First-principles data

| compound | symmetry | case | method | remark | result | measured |
|---|---|---|---|---|---|---|
| HfTaCN | R3m | - | DFT-r2SCAN | - | free-carrier plasma energy without interband screening 6.97 eV; smallest principal value of unscreened ħω_p 5.37 eV; lowest plasmon frequency 23.36 eV; quasi-static Q_LSPR (−ε_1/ε_2) at 633 nm 1.4; solar absorptance of an opaque sample 28 %; VLT (10 nm film) 43 % | - |
| lithium silver chloride (LiAg2Cl3) | Cmcm | - | DFT-PBEsol | doubtful: it relaxed to a cell whose proportions differ from the given one's by over 8% | bulk modulus B 48 GPa | - |
| Ti-Pt-In-Bi compound Ti2Pt2InBi | I-42d | CB electrons | r2SCAN + SOC | The undoped crystal's own electrons and holes change the coefficient by 10 μV/K or more up to 10¹⁸ per cm³ at 600 K and up to 10²⁰ at 900 K, and the second set's often at heavier doping and lower temperature too. Those values, of which some even have their sign reversed, hang on the gap, and on giving electrons and holes the same relaxation time | peak relaxation-time-normalized power factor at 300 K 18 ×10¹⁰ W/(m K² s); peak relaxation-time-normalized power factor at 600 K 28 ×10¹⁰ W/(m K² s); peak relaxation-time-normalized power factor at 900 K 30 ×10¹⁰ W/(m K² s) | - |
| ThTl3 | Pm-3m | - | DFT-r2SCAN | - | rigidity modulus 26.3 GPa; Young modulus 69.7 GPa; Poisson coefficient 0.32; mass density 12.6 g/cm³; hydrostatic bulk modulus 65.9 GPa; universal anisotropy factor A_U 0.34 | density = 13.11 g/cm³ (L12, 298 K, X-ray powder diffraction) |
| rhodium ditelluride/6H-SiC(000-1) contact | - | - | r2SCAN with HSE06 band edges | this method failed its lab check | Schottky barrier Φ_n 0.80 eV; Schottky barrier Φ_p 2.11 eV | - |
| C20H14I2N4O2 | P-1 | - | r2SCAN+rVV10 | - | mean Bader basin volume V_Bader of C 11.2 Å³; mean Bader basin volume V_Bader of H 5.7 Å³; mean Bader basin volume V_Bader of O 18.0 Å³; mean Bader basin volume V_Bader of N 14.6 Å³; mean Bader basin volume V_Bader of I 45.5 Å³ | - |
| YMnRh2 | Fm-3m | - | DFT-r2SCAN | - | magnetization 0.81 T; Fermi-level spin polarization 15 % | - |
| silver vanadium selenide (Ag2VSe4) | P-42m | - | r2SCAN+rVV10 | - | real part of the relative permittivity at 633 nm 5.9; absorptive part ε_2 of the complex permittivity for 633 nm light 6.8 | - |